Simulation summary

Rb2VBr5 (I4mm) by PET-OMat-S (machine-learned potential) => unit cell volume 617.7 Å³, number of formula units Z 2
TaW3C4 (Pm-3m, #221) by PET-OMAD-S (machine-learned potential) => unit-cell volume (8 atoms) 83.51 Å³, volume per atom 10.44 Å³
TiCrC2 (R-3m, #166) by DFT (r2SCAN) => cell volume V (hexagonal axes, 12 atoms) 113.2 Å³
Ca2InCuP2 (P-6m2) by vdW-DF2 (remark: doubtful: it relaxed to a cell whose proportions differ from the given one's by over 8%) => unit cell volume (Z = 1) 141.7 Å³
C4H12F4O2Se2Sn2 (P-1, #2) by PET-OMat-S+D3(BJ) (machine-learned potential) => unit cell volume (Z = 1) 309.5 Å³
ZrNb2C3 (P-3m1) by DFT-LDA => cell volume 68.95 Å³, number of formula units Z 1, volume per atom 11.49 Å³
EuPd2Si2 (I4/mmm) by DFT (r2SCAN) => unit cell volume 178.0 Å³, number of formula units Z 2
TiWGe2Si2 (C2, #5) by DFT (PBEsol) => cell volume 172.7 Å³, number of formula units Z 2
Zr2AgSi (P4/mmm, #123) by hybrid DFT (HSE06) => unit cell volume 73.83 Å³, number of formula units Z 1, volume per atom 18.46 Å³
Li11Mg2Ga5Al6O24 (P1) by DFT (r2SCAN) => unit cell volume (Z = 1) 504.0 Å³, volume per atom 10.50 Å³
ordered Nb0.5Ta0.5Mo2 (Cmm2, #35) by r2SCAN+D3(BJ)-ATM+SOC => unit cell volume (12 atoms) 194.4 Å³, volume per atom 16.20 Å³
La3ScAs5 (P63/mcm) by DFT (PBE) => cell volume (Z = 2) 432.7 Å³
Fe3Ni2 (R-3m, #166) by DFT (PBE) => volume of the conventional unit cell (hexagonal axes, Z = 3) 174.5 Å³, volume per atom 11.63 Å³
Ca2BN2I (R-3m, #166) by DFT (r2SCAN) => unit-cell volume (hexagonal axes) 364.4 Å³, number of formula units Z 3, volume per atom 20.25 Å³
Li2PS3 (P-31m, #162) by DFT (r2SCAN) => cell volume (Z = 2) 210.6 Å³
LaHgPb (P63mc) by PET-MAD-S 1.6 (machine-learned potential) (remark: doubtful: it relaxed to a cell whose proportions differ from the given one's by over 8%) => unit cell volume 175.3 Å³, number of atoms in the cell 6
Ir5Co (Pm) by PET-OMat-S (machine-learned potential) => cell volume V 84.40 Å³, number of atoms in the cell 6
Cu2GeTe2 (C2/c, #15) by r2SCAN+rVV10 => cell volume 475.0 Å³, number of formula units Z 4, volume per atom 23.75 Å³
SrNbVO6 (P3, #143) by DFT (r2SCAN) => unit-cell volume (Z = 1) 123.1 Å³
NiPdF2 (R-3m, #166) by r2SCAN+U+rVV10 => volume of the unit cell (hexagonal axes) 167.6 Å³, number of formula units Z 3
B20 NiSi (P213) by WC => unit cell volume 89.57 Å³, number of atoms in the cell 8
Pd2Ni3 (C2/m, #12) by SevenNet-l3i5 (machine-learned potential) => unit-cell volume (Z = 2) 128.2 Å³
Sr2Pd2Ge (Fdd2, #43) by DFT (r2SCAN) => conventional cell volume 956.8 Å³, number of formula units Z 8
Sn2Mo2S3Se5 (P3m1, #156) by rev-vdW-DF2 => conventional cell volume 264.4 Å³, number of formula units Z 1, volume per atom 22.03 Å³
NbW2MoC4 (Cmm2, #35) by DFT (PBEsol) => unit cell volume 168.5 Å³, number of formula units Z 2
Ti3RuZn2 (P4/mmm, #123) by DFT (r2SCAN) => volume of the conventional unit cell 89.81 Å³, number of atoms in the cell 6
Ti3Fe2Ga (P4/mmm) by MACE-MPA-0 (machine-learned potential) => unit cell volume (6 atoms) 82.68 Å³
Sr2CaF6 (Immm, #71) by r2SCAN0 => unit cell volume 271.1 Å³, number of formula units Z 2, volume per atom 15.06 Å³
Mg3PdAl3Ge2 (P-62m) by hybrid DFT (HSE06) => cell volume V 158.5 Å³, number of formula units Z 1
Cd3ZnS4 (Pm, #6) by PET-MAD-S 1.6 (machine-learned potential) => volume of the unit cell 380.5 Å³, number of formula units Z 2
NaTaS2O (P4/mmm, #123) by SevenNet-l3i5 (machine-learned potential) => volume of the unit cell 93.46 Å³, number of atoms in the cell 5
Ba2Au2Pb (P4/mbm, #127) by DFT (r2SCAN) => volume of the unit cell 320.5 Å³, number of atoms in the cell 10